Calculated properties

CsICl6 (R-3m, No. 166) was studied in HSE06, where its calculated energy gap equals 2.87 eV.
Within r²SCAN, Ga2MnV (P4/mmm, No. 123) is found to have a ΔE_f of -0.25 eV per atom.
The (010) surface of InAlN2 (Pmc21) (ending in InN over Al, from the bulk band edges) was studied in r²SCAN, where its surface IP equals 5.49 eV.
Hole carriers in IrAsSe (Pca2_1, No. 29) was studied in HSE06 + spin-orbit coupling, where its maximum power factor per unit relaxation time (PF/τ) at 300 K equals 26 ×10¹⁰ W/(m K² s), its maximum power factor per unit relaxation time (PF/τ) at 600 K equals 52 ×10¹⁰ W/(m K² s) and its maximum power factor per unit relaxation time (PF/τ) at 900 K equals 71 ×10¹⁰ W/(m K² s).
Within r²SCAN, Al2IrSr (R3m, No. 160) is found to have a number of 5d electrons per iridium atom in filled states of 8.4, a mean energy of the filled iridium 5d states measured from the Fermi level of -2.71 eV, a number of 3p electrons per aluminum atom in filled states of 2.4 and a mean energy of the filled aluminum 3p states measured from the Fermi level of -3.08 eV.
ordered Ga0.2Al0.8P (I-4m2, No. 119) (same cell size and shape as GaAl4As5) was studied in r²SCAN, where its nearest-neighbor distance averaged over all atoms equals 2.457 angstrom and its mean distance between the phosphorus site and the 4 closest atoms equals 2.458 angstrom.
Sb2Te2Se (R3m, No. 160) was studied in r2SCAN + spin-orbit coupling (remark: The undoped crystal's own electrons and holes change the coefficient by 10 μV/K or more up to 10¹⁸ per cm³ at 300 K, up to 10¹⁹ at 600 K and up to 10²⁰ at 900 K, and the second set's often at heavier doping and lower temperature too. Those values hang on the gap, and on giving electrons and holes the same relaxation time. r2SCAN usually makes a gap too narrow. HSE06 gives these bands a gap of 0.28 eV), where its relaxation-time-normalized electrical conductivity of the undoped crystal at 600 K equals 0.68 ×10¹⁸ per Ω m s and its relaxation-time-normalized electrical conductivity of the undoped crystal at 900 K equals 2.7 ×10¹⁸ per Ω m s.
Within r²SCAN, Co78B13Si9 glass (remark: a learned potential made the glass) is found to have a density of 8.118 g/cc, a mean number of nearest neighbours of 12.2, an average bond length of 2.439 angstrom and a formation energy per atom of -0.00633 eV per atom.
β-PbF2(111) covered by SiO2(001) (P4_12_12) was studied in r2SCAN+rVV10, where its shortest nearest-neighbour distance across the interface equals 1.60 angstrom.
Zn3HgCdTe5 (010) (Cm, No. 8) (t_film = 8.8 Å) was studied in PBEsol+D3(BJ), where its E_vac − E_CBM equals 3.77 eV.
Within r2SCAN+rVV10 with HSE06 band edges, oxygen substituting for tellurium in InSiTe3 (P-31m, No. 162) (at the chemical potential limit most favorable to the defect) is found to have a defect formation energy of the +2 charge state for E_F at the valence band edge of 2.12 eV, a defect formation energy of the +1 charge state for E_F at the valence band edge of 2.65 eV and a defect formation energy of the 0 charge state for E_F at the valence band edge of 2.36 eV.
Within WC, AlIn2N3 (P-3m1, No. 164) is found to have a calculated smallest valence-to-conduction band gap at the same k-point of 1.140 eV.